Computed values

Crystal; Theory; Remark; Result
a-ZrO₂–PbO–TiO₂ (50 mol% ZrO₂, 25 mol% PbO, 25 mol% TiO₂); r2SCAN+rVV10; a learned potential made the glass; "harmonic heat capacity (500 K) 0.450 J/(g K); harmonic heat capacity (600 K) 0.464 J/(g K)"
a-W₅₆N₃₄B₁₀; DFT-r2SCAN; a learned potential made the glass; "harmonic heat capacity (100 K) 0.0961 J/(g K); harmonic heat capacity (150 K) 0.127 J/(g K); harmonic heat capacity (200 K) 0.150 J/(g K); harmonic heat capacity (250 K) 0.168 J/(g K); harmonic heat capacity (300 K) 0.181 J/(g K); harmonic heat capacity (400 K) 0.198 J/(g K)"
amorphous Co44Fe36P20; DFT-r2SCAN; a learned potential made the glass; "harmonic heat capacity (100 K) 0.243 J/(g K); harmonic heat capacity (150 K) 0.334 J/(g K); harmonic heat capacity (200 K) 0.384 J/(g K); harmonic heat capacity (250 K) 0.413 J/(g K); harmonic heat capacity (300 K) 0.431 J/(g K); harmonic heat capacity (400 K) 0.450 J/(g K)"
amorphous Si70Al30 oxynitride with 31% N; r2SCAN+rVV10; a learned potential made the glass; "harmonic heat capacity (100 K) 0.215 J/(g K); harmonic heat capacity (150 K) 0.374 J/(g K); harmonic heat capacity (200 K) 0.514 J/(g K); harmonic heat capacity (250 K) 0.633 J/(g K); harmonic heat capacity (300 K) 0.732 J/(g K); harmonic heat capacity (400 K) 0.880 J/(g K)"
amorphous Fe60P24B10Ta6; DFT-r2SCAN; a learned potential made the glass; "harmonic heat capacity (100 K) 0.216 J/(g K); harmonic heat capacity (150 K) 0.304 J/(g K); harmonic heat capacity (200 K) 0.357 J/(g K); harmonic heat capacity (250 K) 0.390 J/(g K); harmonic heat capacity (300 K) 0.411 J/(g K); harmonic heat capacity (400 K) 0.435 J/(g K)"
a-Ga₂O₃-GeO₂ (molar ratio 65.3:34.7); r2SCAN+rVV10; a learned potential made the glass; "harmonic heat capacity (100 K) 0.203 J/(g K); harmonic heat capacity (150 K) 0.305 J/(g K); harmonic heat capacity (200 K) 0.385 J/(g K); harmonic heat capacity (250 K) 0.447 J/(g K); harmonic heat capacity (300 K) 0.494 J/(g K); harmonic heat capacity (400 K) 0.556 J/(g K)"
a-Si₀.₉₅Al₀.₀₅O₀.₂₁N₁.₁₈; r2SCAN+rVV10; a learned potential made the glass; "harmonic heat capacity (100 K) 0.166 J/(g K); harmonic heat capacity (150 K) 0.318 J/(g K); harmonic heat capacity (200 K) 0.460 J/(g K); harmonic heat capacity (250 K) 0.585 J/(g K); harmonic heat capacity (300 K) 0.691 J/(g K); harmonic heat capacity (400 K) 0.851 J/(g K)"
amorphous Ti71Pb20Nb9 oxide; r2SCAN+rVV10; a learned potential made the glass; "harmonic heat capacity (100 K) 0.195 J/(g K); harmonic heat capacity (150 K) 0.293 J/(g K); harmonic heat capacity (200 K) 0.370 J/(g K); harmonic heat capacity (250 K) 0.428 J/(g K); harmonic heat capacity (300 K) 0.471 J/(g K); harmonic heat capacity (400 K) 0.526 J/(g K)"
a-Ta₂O₅-SiO₂ (molar ratio 62.6:37.4); r2SCAN+rVV10; a learned potential made the glass; "harmonic heat capacity (500 K) 0.393 J/(g K); harmonic heat capacity (600 K) 0.410 J/(g K)"
a-Si₀.₈₂Y₀.₁₈O₀.₉₇N₀.₆₂; r2SCAN+rVV10; a learned potential made the glass; "harmonic heat capacity (100 K) 0.206 J/(g K); harmonic heat capacity (150 K) 0.336 J/(g K); harmonic heat capacity (200 K) 0.447 J/(g K); harmonic heat capacity (250 K) 0.542 J/(g K); harmonic heat capacity (300 K) 0.620 J/(g K); harmonic heat capacity (400 K) 0.737 J/(g K)"
a-TiO₂–Ta₂O₅–Sc₂O₃–ZrO₂ (74.3 mol% TiO₂, 13.8 mol% Ta₂O₅, 6 mol% Sc₂O₃, 6 mol% ZrO₂); r2SCAN+rVV10; a learned potential made the glass; "harmonic heat capacity (100 K) 0.185 J/(g K); harmonic heat capacity (150 K) 0.293 J/(g K); harmonic heat capacity (200 K) 0.380 J/(g K); harmonic heat capacity (250 K) 0.445 J/(g K); harmonic heat capacity (300 K) 0.494 J/(g K); harmonic heat capacity (400 K) 0.557 J/(g K)"
a-C₅₇H₁₁Si₃₂ (2.362 g/cc); r2SCAN+rVV10; a learned potential made the glass; "harmonic heat capacity (100 K) 0.184 J/(g K); harmonic heat capacity (150 K) 0.355 J/(g K); harmonic heat capacity (200 K) 0.520 J/(g K); harmonic heat capacity (250 K) 0.667 J/(g K); harmonic heat capacity (300 K) 0.793 J/(g K); harmonic heat capacity (400 K) 0.987 J/(g K)"